Computed values

| formula | symmetry | functional | result |
|---|---|---|---|
| orthorhombic Ga₃Ca₂Si | No. 25 | r2SCAN meta-GGA | ⟨q_Bader⟩(Ca) 1.40 e; ⟨q_Bader⟩(Ga) -0.62 e; ⟨q_Bader⟩(Si) -0.93 e |
| YAg5Te4 | Immm | r2SCAN+rVV10 | ⟨q_Bader⟩(Ag) 0.20 e; ⟨q_Bader⟩(Y) 1.87 e; ⟨q_Bader⟩(Te) -0.71 e |
| K4RhIr3S8 | R-3m | r2SCAN meta-GGA | ⟨q_Bader⟩(K) 0.79 e; ⟨q_Bader⟩(Rh) 0.58 e; ⟨q_Bader⟩(Ir) 0.56 e; ⟨q_Bader⟩(S) -0.68 e |
| monoclinic In₂ZnAg₃ | No. 15 | r2SCAN meta-GGA | ⟨q_Bader⟩(Ag) -0.24 e; ⟨q_Bader⟩(Zn) 0.16 e; ⟨q_Bader⟩(In) 0.29 e |